Computed values

r2SCAN+U run on BiCu3O4 (No. 223) finished: calculated band gap with spin-orbit coupling = 0.00 eV
r2SCAN run on Zr4SbN2S (No. 187) finished: calculated band gap with spin-orbit coupling = 0.00 eV
HSE06 run on Ag2CdSnSe4 (No. 6) finished: calculated band gap with spin-orbit coupling = 0.00 eV
r2SCAN run on NdAuAs2 (No. 62) (remark: 4f levels left out) finished: calculated band gap with spin-orbit coupling = 0.00 eV